Simulation summary

According to SevenNet-l3i5 (machine-learned potential), antiperovskite La3InO [Pm-3m] (+2.25% uniaxial strain along [110]) has a volume per atom of 26.9 Å^3/atom.